ScPtSb (110) (F-43m) on Si (110) (Fd-3m), lattice match 2 by r2SCAN+rVV10 -> work of separation (WoS) 2.12 J/m^2, minimum interfacial distance 2.41 Å, interface dipole -0.923 eV
Y5Ni2 (space group C2/c) by r²SCAN -> formation enthalpy -0.22 eV per atom
Li2PbCeCl8 (space group P-1) by r2SCAN+rVV10 -> energy above hull (E_hull) 61 meV atom⁻¹, cohesive energy per atom 3.74 eV per atom, D_calc 3.31 g/cm3, spin-orbit-corrected formation energy per atom -1.946 eV per atom
MnGe3O8 (space group Cmmm) by r²SCAN -> average volume per atom 9.3 Å^3/atom
Sc2RuFeO6 (space group P4/mmm) by mBEEF -> calculated bandgap 0.00 eV
Ge2SnN4 (space group R3m) by LDA (remark: doubtful: it includes the strain energy of another functional's geometry) -> formation enthalpy -0.30 eV per atom
Pb4HgSe2Te3 (space group R3m) by GFN1-xTB (tight binding) -> lowest q = 0 optical phonon frequency ν_opt (minus sign if imaginary) 43.96 cm-1
HfB2 (10-11) (P6/mmm) on Bi2Se3O10 (110) (C2/c) by r2SCAN+rVV10 (remark: this method failed a lab check: work of separation) -> work of separation (WoS) 2.15 J/m^2